First-principles data

1. YInW$_{2}$N$_{6}$ (P31m, trigonal): r²SCAN energy of formation -0.43 eV per atom
2. Zr$_{2}$Rh$_{2}$Al (Immm, orthorhombic): r²SCAN absorption of a small sphere in water (400 to 700 nm) 14 μm²/μm³, absorption of a small sphere in water (700 to 1350 nm) 5.2 μm²/μm³
3. Rb$_{6}$OBr$_{4}$ (R$\bar{3}$c, rhombohedral): r2SCAN+rVV10 electron density of states mass 0.39 m_e, effective density of conduction states at 300 K 6.1e+18 per cm³, distance to the next conduction band 1.43 eV, hole density of states mass 21 m_e, effective density of valence states at 300 K 2.4e+21 per cm³, distance to the next valence band 0.00 eV
4. Ca4YPt5 (P4/mmm): r²SCAN states at Fermi level with spin-orbit coupling 0.25 per eV per atom, cohesive energy with spin-orbit coupling 4.77 eV/atom
5. Ti$_{2}$PdAg (Fm$\bar{3}$m, cubic): r2SCAN+rVV10 volume 16.4 Å³ per atom
6. CrC6O6 (Pnma): revPBE+D3 (remark: D3 may have made this false) calculated least direct gap 3.58 eV
7. LaY2ScS4 (P2/m): r²SCAN unscreened plasma energy of free electrons 5.76 eV, least unscreened plasma energy over polarisations 5.60 eV, lowest plasmon 2.89 eV, width of clear window above plasmon 0.00 eV, plasmonic quality −ε1/ε2 at 633 nm 2.4, sunlight absorbed by an opaque piece 30 %
8. La$_{3}$Au$_{4}$Zn$_{4}$ (Immm, orthorhombic): r²SCAN plasma frequency 4.29 eV, rms Fermi velocity 5.43 ×10⁵ m/s, resistivity times mean free path 15.3 ×10⁻¹⁶ Ω m², lowest plasma frequency 3.26 eV, highest plasma frequency 4.84 eV, resistivity times mean free path along best axis 12.1 ×10⁻¹⁶ Ω m²
9. Sc$_{3}$TlB (Pm$\bar{3}$m, cubic): r²SCAN rms displacement along one axis at 0 K (Sc) 0.051 Å, rms displacement along one axis at 0 K (Tl) 0.037 Å, rms displacement along one axis at 0 K (B) 0.060 Å
10. Pt2TeS6 (P-31m): r2SCAN+rVV10 volume 21.1 Å³ per atom
11. Sc3Rh4P4 (Immm): r²SCAN absorption of a small sphere in water (400 to 700 nm) 11 μm²/μm³, absorption of a small sphere in water (700 to 1350 nm) 5.5 μm²/μm³
12. CsBiCuBr$_{6}$ (P1, triclinic): HSE sizes of the largest moments within atomic spheres (Cu) 0.56 μB
13. rock-salt CaS (Fm-3m), N on S's site: r2SCAN with HSE06 band edges (remark: further charges may be stable) transition level above valence band (+2/0) 0.59 eV, transition level below conduction band (+2/0) 2.82 eV, transition level above valence band (0/-1) 1.41 eV, transition level below conduction band (0/-1) 2.01 eV
14. Ca$_{3}$Zn$_{3}$Te$_{2}$O$_{12}$ (Ia$\bar{3}$d, cubic), Ca-on-Zn antisite (Ca$_\text{Zn}$): r2SCAN with HSE06 band edges transition level above valence band (+1/0) 0.75 eV, transition level below conduction band (+1/0) 3.48 eV
15. Sr4IrO6 (R-3c): r²SCAN rms displacement along one axis at 298 K (Sr) 0.080 Å, rms displacement along one axis at 298 K (Ir) 0.058 Å, rms displacement along one axis at 298 K (O) 0.086 Å
16. AcInO$_{3}$ (Pnma, orthorhombic): r²SCAN electron mass (along a) 0.33 m_e, electron mass (along b) 0.38 m_e, electron mass (along c) 0.39 m_e
17. InP/InAs0.1875P0.8125 on GaAs0.375Sb0.625(110): HSE06 + SOC electron barrier from the first layer into the second -0.052 eV, hole barrier from the first layer into the second -0.083 eV, calculated first layer's gap 1.263 eV, calculated second layer's gap 1.129 eV
18. Rh$_{4}$Sn$_{3}$P (Pm, monoclinic): r²SCAN energy of formation -0.52 eV per atom
19. ZnMnCrS4 (Imma): r²SCAN elastic constant (C44) 49.5 GPa, elastic constant (C55) 48.4 GPa, elastic constant (C66) 15.5 GPa
20. 9R-barium rhodate: r²SCAN calculated whole band gap of the insulating spin 1.29 eV
21. CdGaAsSe (R3m, rhombohedral): PET-OMat-S+D3(BJ) (machine-learned potential) volume 25.6 Å³ per atom
22. chalcopyrite MgSnAs$_{2}$: r²SCAN bulk modulus 53 GPa
23. AlZnLa3S7 (#173), vacancy on the S sublattice (V_S), site 6c at 0.1 0.58 0.27: r2SCAN with HSE06 band edges (remark: further charges may be stable) emission width at 300 K (hole capture at charge 0) 0.51 eV
24. YSc$_{2}$MgO (P4/mmm, tetragonal): r²SCAN states at the Fermi level 0.55 per eV per atom
25. Ti$_{4}$AuSbN$_{2}$ (P$\bar{6}$m2, hexagonal): r²SCAN reflectance (450 nm) 54 %, reflectance (550 nm) 60 %, reflectance (633 nm) 58 %, reflectance (650 nm) 58 %
26. CsPt$_{2}$Se$_{3}$ (R$\bar{3}$m, rhombohedral), n-type carriers: HSE06 + SOC highest power factor over relaxation time (300 K) 9.5 ×10¹⁰ W/(m K² s), highest power factor over relaxation time (600 K) 25 ×10¹⁰ W/(m K² s), highest power factor over relaxation time (900 K) 38 ×10¹⁰ W/(m K² s)
27. Ca$_{3}$Ni$_{2}$P$_{3}$ (Cmcm, orthorhombic): r²SCAN interband ε2 (0.5 eV) 31, interband ε2 (0.75 eV) 9.8, interband ε2 (1 eV) 6.9, interband ε2 (1.25 eV) 7.0, interband ε2 (1.5 eV) 13, interband ε2 (2 eV) 6.2
28. ThTcBr (R$\bar{3}$m, rhombohedral): HSE calculated band gap 0.00 eV
29. SrZrGe$_{2}$O$_{7}$ (C2, monoclinic), n-type carriers: HSE06 + SOC highest power factor over relaxation time (300 K) 2.8 ×10¹⁰ W/(m K² s), highest power factor over relaxation time (600 K) 7.6 ×10¹⁰ W/(m K² s), highest power factor over relaxation time (900 K) 13 ×10¹⁰ W/(m K² s)
30. Y$_{4}$AlS$_{3}$ (Cmmm, orthorhombic): r²SCAN bulk modulus 79 GPa
31. BiNi2AlO6 (P21): r2SCAN+U+rVV10 (remark: the magnetic order is undecided) net moment 0.00 μB per atom
32. Li$_{3}$ReH$_{6}$ (Cmc2$_{1}$, orthorhombic): r²SCAN volume 7.8 Å³ per atom